Computed values

RbGdSiSe4 in #4 | r2SCAN+rVV10 | EFG Vzz (Rb): 2.54 ×10²¹ V/m² | Rb-site field-gradient asymmetry parameter: 0.39 | Rb quadrupolar coupling constant CQ (absolute value): 8.21 MHz | frequency of the uppermost Rb NQR line: 4.21 MHz | EFG Vzz (Gd): -7.13 ×10²¹ V/m² | Gd-site field-gradient asymmetry parameter: 0.72
SrTiSi2O7 in Cmcm | r2SCAN | Frohlich constant for electrons: 8.63 | hole Fröhlich coupling constant: 5.51 | average LO phonon energy: 61 meV